Simulation summary

We ran r2SCAN on a WIr/InGaAs2(001) Schottky junction and found that its interfacial energy γ is 1.39 J m⁻².
We ran r2SCAN on Pt2Si on AlGaN2(10-10) and found that its interfacial energy γ is 1.48 J m⁻².